Computed values

[r2SCAN+rVV10] TlAgMgCl6 [P-31c]: zz component of the Tl electric-field-gradient tensor in its principal axis system = 3.05 ×10²¹ V/m², (Vxx − Vyy)/Vzz at the Tl site = 0.00, zz component of the Ag electric-field-gradient tensor in its principal axis system = -1.14 ×10²¹ V/m², (Vxx − Vyy)/Vzz at the Ag site = 0.00, zz component of the Mg electric-field-gradient tensor in its principal axis system = 0.01 ×10²¹ V/m², (Vxx − Vyy)/Vzz at the Mg site = 0.00
[PBEsol+DMFT at 600 K with a fixed double counting, paramagnetic] spinel ZnCr2Se4, double counting: fixed, bands: pbesol, kelvin: 600: band gap of the paramagnetic state from DMFT = 0.8 eV, DMFT persistent local moment = 3.24 μB, largest equal-time local moment along one axis in DMFT = 3.45 μB; vs experimental value: ZnCr2Se4 (spinel, Fd-3m): optical gap 1.28 eV (absorption edge)
[r2SCAN meta-GGA] C15 ScFe2: CIELAB a* − b* = -3.1
[r2SCAN+U] K2AgFeF6 [Fm-3m]: avg. Bader vol. (K) = 20.5 Å³, avg. Bader vol. (Ag) = 17.9 Å³, avg. Bader vol. (Fe) = 7.1 Å³, avg. Bader vol. (F) = 15.3 Å³
[r2SCAN meta-GGA] MgV4S8 [F-43m]: calculated bandgap energy = 0.73 eV
[r2SCAN+rVV10] Cu3Te4 [C2/m]: stiffness coefficient c46 = -0.9 GPa
[r2SCAN shifted to the HSE06 gap] CsPbGaF6 [P312]: absorption threshold for vertical transitions at α = 1 μm⁻¹ = 6.15 eV, calculated absorption onset relative to the band gap = 0.36 eV, absorption threshold for vertical transitions at α = 10 μm⁻¹ = 6.24 eV, direct absorption coefficient at 589 nm = 0.00 per μm, maximum theoretical PV efficiency for a 0.5-micrometer-thick absorber (direct absorption only) = 0.0 %
[r2SCAN+rVV10] Au2SbS2 [C2/m]: n(Au 5d) per atom summed over filled states = 9.5, VBM-referenced center of mass of the occupied Au 5d partial DOS = -3.36 eV, n(Sb 5s) per atom summed over filled states = 1.8, VBM-referenced center of mass of the occupied Sb 5s partial DOS = -8.36 eV, n(Sb 5p) per atom summed over filled states = 2.7, VBM-referenced center of mass of the occupied Sb 5p partial DOS = -3.42 eV